Simulation summary

Calculations on Zr4Nb2CN5 [Pm, No. 6] with SevenNet-l3i5 (machine-learned potential) yield a cell volume of 143.8 Å³ and a number of atoms in the cell of 12.
Calculations on TiWMoAl [F-43m, No. 216] with r2SCAN meta-GGA yield a cell volume (16 atoms) of 248.6 Å³.
With DFT (PBEsol), we obtain for AlNb2Mo [P4/mmm, No. 123] a cell volume (4 atoms) of 65.84 Å³.
With r2SCAN+rVV10, we obtain for RhZrSbSe5 [P2/m, No. 10] a cell volume of 397.9 Å³ and a number of formula units Z of 2.
With PBEsol+SOC, we obtain for NaICl6 [R-3, No. 148] a cell volume (hexagonal axes) of 663.0 Å³ and a number of formula units Z of 3.
Calculations on zirconium silicon telluride [P4/nmm, No. 129] with DFT (PBEsol) yield a cell volume of 124.7 Å³ and a number of formula units Z of 2.
With optB88-vdW, we obtain for Hf2GaC [P63/mmc, No. 194] a cell volume (Z = 2) of 131.4 Å³ and a volume per atom of 16.43 Å³.
With r2SCAN meta-GGA, we obtain for GdBi2O4Cl [P4/mmm, No. 123] a cell volume (8 atoms) of 136.2 Å³.